Simulation summary

| Formula | Symmetry | Theory | Remark | Result |
|---|---|---|---|---|
| Mg12HfV4O18 | P2/m | r²SCANh | - | atomic volume 9.7 Å3/atom |
| Ba3BiO | Pm-3m | r²SCAN | without LO-TO splitting | highest optical phonon frequency at Γ 207 1/cm |